First-principles data

Q: What does r2SCAN meta-GGA give for monoclinic Sm₅Pt₂O₁₂ (C2/m)?
A: The energy above hull is 4 meV/atom, the states at Fermi level is 0.29 per eV per atom, the unenhanced Sommerfeld coefficient is 13.1 mJ/(mol K²), the density is 8.26 g/cm³, the net moment without 4f moments is 1 μB per formula unit and the formation energy with spin-orbit coupling is -2.736 eV/atom.

Task: estimate the r2SCAN, harmonic, at constant volume result for monoclinic BaTe₄O₉ (C2/c).
Answer: harmonic heat capacity at 298 K by r2SCAN 279 J/(mol K)

Task: estimate the r2SCAN meta-GGA result for luzonite Ga₀.₇₅Al₀.₂₅As (P4̄3m).
Answer: isochoric heat capacity (50 K) 12.4 J/(mol K), isochoric heat capacity (100 K) 27.6 J/(mol K), isochoric heat capacity (200 K) 41.4 J/(mol K), isochoric heat capacity (298 K) 45.8 J/(mol K), isochoric heat capacity (600 K) 48.8 J/(mol K) and isochoric heat capacity (1000 K) 49.4 J/(mol K)

Task: estimate the r2SCAN meta-GGA result for Ti2Ni4GaAl (P4/mmm).
Answer: energy above hull 0.0 meV/atom, cohesive energy 4.90 eV/atom, states at Fermi level 0.82 per eV per atom, unenhanced Sommerfeld coefficient 15.52 mJ/(mol K²) and density 7.12 g/cm³

Q: What does r2SCAN meta-GGA give for CaIrPtSi2 (I-4m2)?
A: The energy above hull is 56 meV/atom, the cohesive energy is 5.82 eV/atom, the states at Fermi level is 0.33 per eV per atom, the unenhanced Sommerfeld coefficient is 3.90 mJ/(mol K²), the density is 9.58 g/cm³ and the formation energy with spin-orbit coupling is -0.959 eV/atom.

Q: What does r2SCAN+DMFT at 600 K with a fixed double counting give for orthorhombic Pr₂Ni₃Ge₅ (Ibam) (remark: 4f levels left out)?
A: The magnetic ions' share of the states at the poorer edge of the gap by DMFT, taken as 0 if there is no gap or a wide band sets it is 0.00 % and the electronic heat capacity coefficient by DMFT is 7.6 mJ/(mol K²).

Task: estimate the r2SCAN meta-GGA result for monoclinic Pt₆Cu₃Al (P2₁/m).
Answer: energy above hull 38 meV/atom, cohesive energy 5.30 eV/atom, states at Fermi level 0.59 per eV per atom, unenhanced Sommerfeld coefficient 13.9 mJ/(mol K²), density 16.43 g/cm³ and formation energy with spin-orbit coupling -0.349 eV/atom

Task: estimate the PBEsol+DMFT result for a (112̄0) slab of hexagonal Co₂Ni₂InSb (P6̄m2) (film thickness 4.2 Å) (remark: not the ground state).
Answer: electronic heat capacity coefficient γ 77.46 mJ/(mol K²)

Q: What does PBEsol+DMFT give for monoclinic IrCo₂Ni₈ (C2/m)?
A: The electronic heat capacity coefficient γ is 152.7 mJ/(mol K²).

Q: What does r2SCAN meta-GGA give for Bi-doped CuSn (Bi on 2/10 Sn sites)?
A: The volume change on forming from the elements is -6.04 %, the heat of formation is -0.00375 eV/atom and the energy above competing phases is 0.037 eV/atom.

Q: What does r2SCAN meta-GGA give for trigonal La₅Ti₄O₁₅ (P3̄c1)?
A: The energy above hull is 36 meV/atom, the cohesive energy is 6.97 eV/atom, the states at Fermi level is 0.14 per eV per atom, the unenhanced Sommerfeld coefficient is 7.7 mJ/(mol K²) and the density is 6.36 g/cm³.

Q: What does r2SCAN meta-GGA give for rhombohedral LaMgPd₄Sn₂ (R3̄m)?
A: The energy above hull is 41 meV/atom, the cohesive energy is 4.32 eV/atom, the states at Fermi level is 0.50 per eV per atom, the unenhanced Sommerfeld coefficient is 9.44 mJ/(mol K²), the density is 8.73 g/cm³ and the formation energy with spin-orbit coupling is -0.747 eV/atom.

Task: estimate the r2SCAN meta-GGA result for cubic Ti₂NbV (F4̄3m).
Answer: energy above hull 26 meV/atom, cohesive energy 5.12 eV/atom, states at Fermi level 0.82 per eV per atom, unenhanced Sommerfeld coefficient 7.72 mJ/(mol K²) and density 5.83 g/cm³

Task: estimate the r2SCAN meta-GGA result for tetragonal zinc cyanamide (ZnCN2) (I4̄2d).
Answer: isochoric heat capacity (50 K) 13.2 J/(mol K), isochoric heat capacity (100 K) 30.8 J/(mol K), isochoric heat capacity (200 K) 53.6 J/(mol K), isochoric heat capacity (298 K) 65.6 J/(mol K), isochoric heat capacity (600 K) 82.8 J/(mol K) and isochoric heat capacity (1000 K) 91.2 J/(mol K)

Task: estimate the PBEsol+DMFT result for tetragonal Nb₂In (I4/mmm).
Answer: electronic heat capacity coefficient γ 6.222 mJ/(mol K²)

Task: estimate the PBEsol+DMFT result for rhombohedral Mn₅CoNi (R3m).
Answer: electronic heat capacity coefficient γ 38.829 mJ/(mol K²)

Task: estimate the r2SCAN meta-GGA result for orthorhombic ZrPt₂Cu (Pmmn).
Answer: energy above hull 0.0 meV/atom, cohesive energy 6.13 eV/atom, states at Fermi level 0.35 per eV per atom, unenhanced Sommerfeld coefficient 3.32 mJ/(mol K²), density 14.4 g/cm³ and formation energy with spin-orbit coupling -0.876 eV/atom

Q: What does r2SCAN meta-GGA give for trigonal Ca₂Zn₆In (P3̄m1)?
A: The energy above hull is 56 meV/atom, the cohesive energy is 1.99 eV/atom, the states at Fermi level is 0.32 per eV per atom, the unenhanced Sommerfeld coefficient is 6.75 mJ/(mol K²) and the density is 5.60 g/cm³.

Task: estimate the r2SCAN, harmonic result for antiperovskite Yb₃PbO.
Answer: ratio of the lowest phonon gap's upper edge to its lower (1 if there is no gap) by r2SCAN 1.78, zero-point energy by r2SCAN 24.2 meV per atom and vibrational entropy at 298 K by r2SCAN 213.5 J/(mol K)

Q: What does r2SCAN meta-GGA give for tetragonal copper iron tin sulfide (Cu2FeSnS4) (I4̄2m)?
A: The isochoric heat capacity (50 K) is 55.2 J/(mol K), the isochoric heat capacity (100 K) is 109.6 J/(mol K), the isochoric heat capacity (200 K) is 164.0 J/(mol K), the isochoric heat capacity (298 K) is 181.6 J/(mol K), the isochoric heat capacity (600 K) is 195.2 J/(mol K) and the isochoric heat capacity (1000 K) is 197.6 J/(mol K).

Task: estimate the r2SCAN meta-GGA result for hexagonal Sc₆MoAs₂ (P6̄2m).
Answer: energy above hull 0.0 meV/atom, cohesive energy 4.69 eV/atom, states at Fermi level 0.47 per eV per atom, unenhanced Sommerfeld coefficient 9.99 mJ/(mol K²) and density 4.61 g/cm³

Task: estimate the r2SCAN meta-GGA result for orthorhombic lithium carbide (Li2C2) (Immm).
Answer: vibrational entropy (50 K) 1.2 J/(mol K), vibrational entropy (100 K) 10.0 J/(mol K), vibrational entropy (200 K) 38.8 J/(mol K), vibrational entropy (298 K) 65.6 J/(mol K), vibrational entropy (600 K) 123.2 J/(mol K) and vibrational entropy (1000 K) 170.0 J/(mol K)
In experiments on it, the standard entropy is 59 J/(mol K).

Q: What does r2SCAN+rVV10 give for monoclinic CsPaSe₂ (P2₁/m)?
A: The energy above hull is 55 meV/atom, the cohesive energy is 4.77 eV/atom, the states at Fermi level is 0.50 per eV per atom, the unenhanced Sommerfeld coefficient is 4.68 mJ/(mol K²), the density is 6.75 g/cm³ and the formation energy with spin-orbit coupling is -1.503 eV/atom.

Task: estimate the r2SCAN+rVV10 result for amorphous C₇₅H₂₅ (density 2.478 g/cm³) (remark: a learned potential made the glass).
Answer: vibrational entropy at 300 K 0.473 k_B per atom and zero-point energy 209 meV/atom